r2SCAN predicts that CdHPO3 (R-3) (at 300 K) has a lattice thermal conductivity (a) of 1.8 W/(m K), a lattice thermal conductivity (b) of 1.8 W/(m K) and a lattice thermal conductivity (c) of 2.1 W/(m K). r2SCAN predicts that Mg2Ta2O7 (P-1) (temperature: 600 K) has a lattice thermal conductivity of 2.3 W/(m K), an isotopically pure lattice thermal conductivity of 2.3 W/(m K), a lattice thermal conductivity in 100 nm grains of 2.1 W/(m K), a lattice thermal diffusivity of 0.77 mm²/s, an isochoric heat capacity of 3.01 MJ/(m³ K) and a heat capacity weighted anharmonic linewidth percent of frequency of 6.9. r²SCAN+U gives Mn7SiO12 (I41/acd) (temperature: 600 K) a lattice thermal conductivity of 2.2 W/(m K), an isotopically pure lattice thermal conductivity of 2.2 W/(m K), a lattice thermal conductivity in 100 nm grains of 1.9 W/(m K), a lattice thermal diffusivity of 0.60 mm²/s, an isochoric heat capacity of 3.61 MJ/(m³ K) and a heat capacity weighted anharmonic linewidth percent of frequency of 5.1. r2SCAN gives BiSc2IrO8 (Cmmm) (temperature: 600 K) a lattice thermal conductivity (a) of 7.3 W/(m K), a lattice thermal conductivity (b) of 6.1 W/(m K) and a lattice thermal conductivity (c) of 12 W/(m K).